Computed values

When Ba2AcMoO6 (barium actinium molybdenum oxide) in P21/c is calculated with r2SCAN+U, the conduction-band density-of-states effective mass is 0.74 m_e, the Nc at 300 K is 1.6e+19 per cm³, the energy difference from the first conduction band to the next with the same spin is 0.09 eV, the energy separation to the opposite-spin conduction band minimum is 0.52 eV, the hole effective mass mh* is 4.5 m_e and the hole density-of-states effective mass is 4.3 m_e.

When InNiIO6 in P42nm is calculated with r2SCAN meta-GGA, the conduction-band density-of-states effective mass is 0.32 m_e, the Nc at 300 K is 4.5e+18 per cm³, the energy difference from the first conduction band to the next with the same spin is 1.46 eV, the hole effective mass mh* is 19 m_e, the hole density-of-states effective mass is 14 m_e and the NV (300 K) is 1.3e+21 per cm³.